First-principles data

r2SCAN+rVV10 predicts that HfB₂(0001) [P6/mmm]/4H SiC(0001)B, fit 3 has a shortest distance across of 2.40 Å and an interface dipole of -0.308 eV.

r2SCAN+rVV10 gives BaSr₂MgI₈ [P2/m, No. 10] a volume of 44.3 Å³ per atom.